DFT results

[WC] trigonal CNNb2 (P-3m1): theoretical energy gap = 0.00 eV
[r2SCAN+U] spinel cobalt ferrite: theoretical energy gap = 0.94 eV
[HSE06] Zn4Pd6SnPb (C2/m), on the lattice of Mg4Pd6SnPb: theoretical energy gap = 0.00 eV
[DSH] trigonal Cl6GeRbSc (P312), -2.25% (10-10) biaxial strain: theoretical energy gap = 6.27 eV
[HSE06] monoclinic Se6TiTl3U2 (C2/m): theoretical energy gap = 0.29 eV
[HSE06] monoclinic AlAsInSb (P2_1/m), lattice fixed to that of InAlPSb: theoretical energy gap = 0.00 eV
[HSE06] trigonal CaMgTe2 (P3m1): theoretical energy gap = 2.50 eV
[GAM] PrSF (P4/nmm): theoretical energy gap = 0.00 eV [expt.: optical gap 2.6 eV (tetragonal, PbFCl type, diffuse reflectance)]
[HISS+SOC] Al4As2PSb (I-4): theoretical energy gap = 1.83 eV
[HISS+SOC] C15 Co2Ti: theoretical energy gap = 0.00 eV
[HSE12] orthorhombic Mn3NP (Cmcm), ferromagnetically ordered: theoretical energy gap = 0.00 eV
[r2SCAN+rVV10] monoclinic BaBr6Cs3Rb2 (C2/m): theoretical energy gap = 0.00 eV
[r2SCAN] rhombohedral BC3Ga4V8 (R3m): theoretical energy gap = 0.00 eV
[HSE06] monoclinic Na2PuS3 (C2/m): theoretical energy gap = 1.56 eV
[HSE06] rhombohedral B2BeO6Sn (R-3): theoretical energy gap = 5.90 eV
[HSE06] rhombohedral F6LiRu (R-3): theoretical energy gap = 3.63 eV
[HSE06] orthorhombic InSbTe (Pnma): theoretical energy gap = 1.02 eV
[HSE06] orthorhombic AgCuSe6Sr2Y2 (Amm2): theoretical energy gap = 2.07 eV
[r2SCAN+rVV10] KCeGeSe4 (P21): theoretical energy gap = 0.90 eV
[HISS] Ag6Ba2La, film with its surfaces parallel to the (10-10) planes, ~7 Å slab cut parallel to {11-20} of the hexagonal parent structure, with Cd occupying the outermost Ag sites: theoretical energy gap = 0.00 eV
[HSE06] MgZn2SeTe2 (P3m1), +1.2% uniaxial strain along [0001]: theoretical energy gap = 1.50 eV
[HSE06] tetragonal cesium tetraiodogallate (CsGaI4) (I-4): theoretical energy gap = 3.62 eV
[GW (G0W0 from r2SCAN)] orthorhombic K2PdS2 (Immm): theoretical energy gap = 2.51 eV
[PBEsol] Ta5Hg (P4/mmm): theoretical energy gap = 0.00 eV
[an optimally tuned hybrid with spin-orbit coupling] NaInNb(PO4)3 (R-3): theoretical energy gap = 6.32 eV
[HSE06] orthorhombic ordered BiSb0.5As1.5 (Pmmn): theoretical energy gap = 0.00 eV
[r2SCAN] trigonal BeNa2P2Pb (P3m1): theoretical energy gap = 0.68 eV
[HSE06] monoclinic Cl8Fe2Sn (C2/m): theoretical energy gap = 2.45 eV
[HSE06] triclinic CuGa2HO4 (P1): theoretical energy gap = 1.74 eV
[WC] Y2Ni2Te (P-6m2): theoretical energy gap = 0.00 eV
[r2SCAN] hexagonal FeGa3Pt2U3 (P-6) (remark: doubtful): theoretical energy gap = 0.00 eV
[DD-RSH-CAM] rhombohedral Be7O6S (R3): theoretical energy gap = 8.08 eV